Tl5VO5 [P1] was studied in r2SCAN+rVV10, where its cell volume equals 219.8 Å³ and its number of formula units Z equals 1.
Cu2Sb-type Mn2As was studied in DFT-PBE, where its unit-cell volume (6 atoms) equals 82.74 Å³.
Within DFT-PBEsol, Mn3Co intermetallic [I4/mmm] is found to have a cell volume V of 162.7 Å³ and a number of formula units Z of 4.
Within r2SCAN+SOC, HfVGa intermetallic [Imma] is found to have a volume of the conventional unit cell (Z = 4) of 196.5 Å³.
BaCaY4O8 [F-43m] was studied in DFT-r2SCAN, where its conventional cell volume (56 atoms) equals 938.8 Å³ and its volume per atom equals 16.76 Å³.
Within DFT-r2SCAN, the yttrium copper telluride Y2Cu2Te [P-6m2] is found to have a cell volume V of 115.9 Å³, a number of atoms in the cell of 5 and a volume per atom of 23.18 Å³.
alpha-PbO was studied in vdW-DF2, where its unit cell volume (4 atoms) equals 96.62 Å³.
Within DFT-r2SCAN, ordered Si1.5Ge0.5C [I-4m2] is found to have a unit cell volume (12 atoms) of 158.4 Å³.
MgReF6 [R-3] was studied in DFT-r2SCAN, where its volume of the conventional unit cell (hexagonal axes, 24 atoms) equals 315.4 Å³.
the calcium rhodium phosphide Ca2Rh3P [R-3m] was studied in DFT-r2SCAN, where its volume of the conventional unit cell (hexagonal axes) equals 300.6 Å³, its number of formula units Z equals 3 and its volume per atom equals 16.70 Å³.
Within PBE+D3, BiTeI [P3m1] is found to have a unit cell volume of 111.6 Å³ and a number of atoms in the cell of 3.
Within r2SCAN+rVV10, K4FeO3 [R3] is found to have a volume of the unit cell (hexagonal axes) of 479.3 Å³, a number of atoms in the cell of 24 and a volume per atom of 19.97 Å³.
Within DFT-PBEsol, Fe8Co3Pt2Ni3 intermetallic [Amm2] is found to have a cell volume V (32 atoms) of 369.1 Å³.
rocksalt SnTe was studied in optB86b-vdW, where its unit cell volume equals 257.0 Å³ and its number of formula units Z equals 4.
AuIn2 intermetallic [I4/mcm] was studied in DFT-PBEsol, where its unit cell volume equals 260.2 Å³ and its number of formula units Z equals 4.
Within BEEF-vdW, SrScPt2Zn intermetallic [I-4m2] is found to have a cell volume V (10 atoms) of 220.9 Å³.
Within LAK, the tantalum tungsten zirconium carbide TaWZr2C4 [Pmm2] is found to have a volume of the conventional unit cell (Z = 1) of 99.43 Å³.
rocksalt TaC [Fm-3m] was studied in DFT-r2SCAN, where its volume of the unit cell equals 89.20 Å³ and its number of atoms in the cell equals 8.
Within EAM (force field), TiPd2Ag4 intermetallic [C2/m] (remark: doubtful: it relaxed to a cell whose proportions differ from the given one's by over 8%) is found to have a volume of the conventional unit cell of 230.6 Å³ and a number of atoms in the cell of 14.
the copper zinc bromide Cu2ZnBr4 [I-42m] was studied in r2SCAN+rVV10, where its unit cell volume (Z = 2) equals 342.9 Å³.
Within SevenNet-l3i5+D3(BJ) (machine-learned potential), Sr2BrI3 [P3m1] is found to have a unit cell volume of 251.8 Å³ and a number of formula units Z of 1.
GaAl3PSb3 [R3m] was studied in PBEsol+D3(BJ), where its volume of the unit cell (hexagonal axes) equals 628.1 Å³ and its number of formula units Z equals 3.
Within DFT-PBE, BaDy2NiO5 [Immm] is found to have a unit-cell volume of 249.5 Å³ and a number of atoms in the cell of 18.
the hafnium silicide Hf3Si2 [P4/mbm] was studied in DFT-PBEsol, where its volume of the conventional unit cell equals 175.6 Å³ and its number of atoms in the cell equals 10.